DFT results

- SnHf2As3 [#115]: SCAN unit cell volume (6 atoms) 118.4 Å³
- IrTlS2 [#166]: r2SCAN+rVV10 unit-cell volume (hexagonal axes, 12 atoms) 241.7 Å³, volume per atom 20.14 Å³